Calculated properties

With r2SCAN, we obtain for Li₃U₂PuS₆ in No. 12 a total magnetic moment per formula unit of 11.00 μB.

With r2SCAN+rVV10, we obtain for ScZr₂Ti₃CuTe₂ in No. 38 a total magnetic moment per formula unit of 0.00 μB.

Calculations on Na₂Cr₂O₇ in No. 12 with r2SCAN yield a total magnetic moment per formula unit of 0.00 μB.

Calculations on Rb₂NaPdF₅ in No. 107 with r2SCAN yield a total magnetic moment per formula unit of 0.00 μB.